DFT results

Calculations on HfWSi (space group Pnma, orthorhombic) with r2SCAN yield a theoretical energy gap of 0.00 eV.
With r2SCAN, we obtain for Ca3Au4Al2 (space group C2/m) a theoretical energy gap of 0.00 eV.
With HSE06, we obtain for EuMoF₆ (space group R3̄, rhombohedral) a theoretical energy gap of 0.53 eV.
With r2SCAN, we obtain for BaSrTe2 (space group R-3m) (+1.5% uniaxial strain along [11-20]) a theoretical energy gap of 2.01 eV.
With HSE06, we obtain for Ba3LaRh2O9 (space group P-3m1) a theoretical energy gap of 0.54 eV.
With HSE06, we obtain for LiTlZrF6 (space group P312) a theoretical energy gap of 6.82 eV.
With HSE06, we obtain for CaHgUBr₆ (space group P3̄1c, trigonal) a theoretical energy gap of 1.73 eV.
Calculations on MgZrMo (space group P4/nmm, tetragonal) with r2SCAN yield a theoretical energy gap of 0.00 eV.
Calculations on BeZn₃Te₄ (space group P4̄m2, tetragonal) (biaxially strained by +2.4% in the (100) plane) with DD-RSH-CAM+SOC yield a theoretical energy gap of 2.39 eV.
Calculations on AlV₂Se₄ (space group Fd3̄m, cubic) with HSE06 yield a theoretical energy gap of 0.52 eV.
Calculations on NaLiIn₂Te₄ (space group I4̄, tetragonal) with TASK yield a theoretical energy gap of 2.56 eV.
Calculations on the V₂Co₂Au (1 0 0) surface (space group P4/mbm, tetragonal) (13.6 Å thick film) with HSE06 yield a theoretical energy gap of 0.00 eV.